Computed values

GdRe4GeB (Cmmm)
functional: DFT-r2SCAN
density: 15.11 g/cm³
energy above competing phases: 130 meV/atom
cohesive energy: 6.58 eV/atom
states at Fermi level: 0.34 per eV per atom

Cr2TeO5 (P2_1/m), double counting: following, kelvin: 600
functional: PBEsol+DMFT at 600 K
magnetic ions' share of the states at the poorer edge of the gap by DMFT, taken as 0 if there is no gap or a wide band sets it: 74 %
mean lasting moment of the Cr atoms by DMFT: 2.9 μB

KNbO2S (P4mm)
functional: DFT-PBE
remark: doubtful
mean electron effective mass: 0.51 electron masses

gamma′-Ni3Al
functional: BEEF-vdW
formation energy: -0.42 eV per atom
experimental value: formation enthalpy = -150.8 kJ/mol (298 K)